At the r2SCAN+rVV10 level, Mg2ZnAs2 (space group P3m1) shows an adhesion energy per unit area on Ag(111) calculated with r2SCAN+rVV10 of 1.13 J m⁻² and a wetting ratio with the silver (111) surface calculated using r2SCAN with the rVV10 van der Waals correction of 0.48.